## Nb<sub>4</sub>C<sub>3</sub> (space group R-3m)
r2SCAN+rVV10 results
E<sub>f</sub>: -0.67 eV per atom

## monoclinic Nb<sub>6</sub>C<sub>5</sub>
r2SCAN meta-GGA results
E<sub>f</sub>: -0.70 eV per atom

## CsBaAs (space group P4/nmm)
DFT (PBE) results
E<sub>f</sub>: -0.77 eV per atom

## Nb<sub>3</sub>P<sub>2</sub>Se<sub>5</sub> (space group I4mm)
r2SCAN meta-GGA results
E<sub>f</sub>: -0.79 eV per atom

## InSn<sub>4</sub> (space group Cmmm)
DFT (PBEsol) results
E<sub>f</sub>: 0.01 eV per atom

## NaAgS (space group Fddd)
r2SCAN meta-GGA results
E<sub>f</sub>: -0.75 eV per atom

## DyCoSi3 (space group P-6m2)
r2SCAN meta-GGA results
E<sub>f</sub>: -0.64 eV per atom

## LiPt (space group P-6m2)
r2SCAN meta-GGA results
E<sub>f</sub>: -0.64 eV per atom

## CaCuZn<sub>3</sub>Al (space group P-6m2)
DFT (PBEsol) results
E<sub>f</sub>: -0.23 eV per atom

## WO3 (space group P21/c)
r2SCAN+rVV10 results
E<sub>f</sub>: -2.33 eV per atom
experiment: WO3 (monoclinic, P21/c): formation enthalpy = -842.7 kJ/mol (298 K)

## Cs3Si5H (space group P63/mmc)
r2SCAN+rVV10 results
E<sub>f</sub>: 0.05 eV per atom

## TaVN2 (space group P-6m2)
rVV10 results
E<sub>f</sub>: -1.16 eV per atom

## Sc<sub>2</sub>BGe<sub>2</sub> (space group I4/mmm)
PET-OMAD-S (machine-learned potential) results
E<sub>f</sub>: -0.16 eV per atom

## LaSi<sub>2</sub>Ge<sub>2</sub> (space group P-3m1)
MACE-MPA-0 (machine-learned potential) results
E<sub>f</sub>: -0.23 eV per atom

## α-quartz-type iron(III) phosphate
revTPSS results
remark: not the ground state; doubtful: it includes the strain energy of another functional's geometry
E<sub>f</sub>: -1.77 eV per atom
experiment: formation enthalpy = -1267 kJ/mol (α, 298 K)

## TaAl (space group Pm-3m)
PET-OMat-S (machine-learned potential) results
E<sub>f</sub>: 0.08 eV per atom
experiment: TaAl (phase not stated): formation enthalpy = -19.2 kcal/mol (298 K)

## Ba<sub>2</sub>Mn<sub>2</sub>As<sub>3</sub>F (space group Imm2)
r2SCAN meta-GGA results
E<sub>f</sub>: -1.59 eV per atom

## FeTa<sub>2</sub>Se<sub>6</sub> (space group P6<sub>3</sub>/mcm)
r2SCAN+rVV10 results
E<sub>f</sub>: -0.71 eV per atom

## caesium carbonate (space group P2<sub>1</sub>/c)
r2SCAN meta-GGA results
E<sub>f</sub>: -1.88 eV per atom
experiment: formation enthalpy = -1119 kJ/mol (298 K)

## ytterbium monotelluride (space group F-43m)
DFT (PBE) results
E<sub>f</sub>: -1.23 eV per atom

## Cu<sub>3</sub>Ga<sub>3</sub>SiSe<sub>8</sub> (space group P-4)
r2SCAN meta-GGA results
E<sub>f</sub>: -0.56 eV per atom

## Ti<sub>2</sub>Al<sub>5</sub>Si (space group P4/mmm)
r2SCAN meta-GGA results
E<sub>f</sub>: -0.42 eV per atom

## TaNb<sub>3</sub>S<sub>8</sub> (space group Cmmm)
WC results
remark: doubtful: it includes the strain energy of another functional's geometry
E<sub>f</sub>: -1.01 eV per atom

## CsPaO<sub>3</sub> (space group Pm-3m)
r2SCAN meta-GGA results
E<sub>f</sub>: -3.31 eV per atom